In2Al2P3As (Fmm2), neutral As-on-In antisite, 32-atom cell, from the pure elements / r2SCAN+SOC (remark: doubtful: it includes the strain energy of another functional's geometry) / formation energy: 2.2 eV
tetragonal CeMgPa2O8 (cerium magnesium protactinium oxide) (I-4m2, no. 119) / r²SCAN / second-order elastic constant C11: 378 GPa / second-order elastic constant C12: 100 GPa / second-order elastic constant C13: 99.9 GPa / second-order elastic constant C33: 408 GPa / second-order elastic constant C44: 36.0 GPa / second-order elastic constant C66: 31.8 GPa
triclinic Ba4YFe3O12 (barium yttrium iron oxide) (P-1, no. 2) / HSE06 / calculated min. direct gap: 1.78 eV
orthorhombic Ba3Ti2O7 (barium titanium oxide) (Fmm2, no. 42) / r²SCAN (remark: signs depend on the cell's orientation) / 33 component of the linear electro-optic tensor r: -22.7 pm/V / 51 component of the linear electro-optic tensor r: -14.8 pm/V / 13 component of the linear electro-optic tensor r: -10.6 pm/V / 23 component of the linear electro-optic tensor r: -7.54 pm/V / 42 component of the linear electro-optic tensor r: -5.33 pm/V
trigonal MnFeF6 (manganese iron fluoride) (P-3, no. 147) / HSE06 / V/N: 15 Å^3/atom
K6Si2O7 (P21/c), electrons / HSE06 with spin–orbit coupling / S at carrier concentration 1e+18 cm⁻³ and T = 900 K: -543 μV/K / S at carrier concentration 1e+19 cm⁻³ and T = 900 K: -346 μV/K / S at carrier concentration 1e+20 cm⁻³ and T = 900 K: -163 μV/K
MgHgS2 (P3m1) / r²SCAN / electric field gradient V_zz at Mg: 0.24 ×10²¹ V/m² / asymmetry parameter of the electric field gradient at Mg: 0.00 / unsigned quadrupole coupling constant (QCC) of Mg: 1.17 MHz / max. NQR freq. (Mg): 0.350 MHz
orthorhombic NaCuHg2F8 (sodium copper mercury fluoride) (Cmmm, no. 65) / r2SCAN shifted to the HSE06 gap / n_a(589 nm): 2.06 / refractive index at 589 nm for light polarized along b: 2.01 / RI at 589 nm (along c): 1.89